Measured properties

| compound | Sommerfeld coefficient [mJ/(mol K²)], experimental |
|---|---|
| Li2Pt3B | 9.6 |
| VC (nearly stoichiometric composition) | 3.14 |
| CrAs (Pnma, polycrystal, MnP type) | 9.1 |
| In (rough value) | 1.8 |
| LaGe2 | 3.9 |
| U2Co3Si5 | 230 |
| SrPt3P (polycrystal) | 12.7 |
| V2Zr (rhombohedral, low-temperature phase, separated from mixed-phase samples) | 48.3 |
| PbMo6S8 (Chevrel phase, derived from jump at Tc with strong-coupling correction) | 105 |
| Ru (hexagonal) | 2.4 |
| Nb3Ge (Pm-3n, A15) | 30 |
| PrV2Al20 (approximate, just above Tc of 0.05 K) | 897 |
| UPt2Si2 (P4/nmm, CaBe2Ge2 type) | 32 |
| Ag (rough value) | 0.669 |
| Nb0.85Zr0.15 (polycrystal, arc-melted, annealed at 1000 C) | 10.5 |
| CeCu2Si2 (approximate, heavy-fermion state) | 1000 |
| Li (low temperature) | 1.7 |
| Ti (normal state, high-purity sample) | 3.36 |
| UCu3.3Ga1.7 (P6/mmm, CaCu5 type, low-temperature C/T, below 2 K or extrapolated to 0 K) | 205.2 |
| Ca (fcc) | 2.7 |
| Pd0.9970Ni0.0030 | 9.95 |
| Th0.995U0.005 | 5.28 |
| Ta (bcc) | 6 |
| CeAl3 (approximate, low-temperature heavy-fermion state) | 1500 |